{"compound": "Sb2TeS2", "space_group": "Pnma, no. 62", "system": "temperature: 900, bands: hse06, carriers: holes, doping: 19", "method": "phonons at Γ and the response to a field (r²SCAN+rVV10)", "effective polar-mode energy Epo [meV]": 18}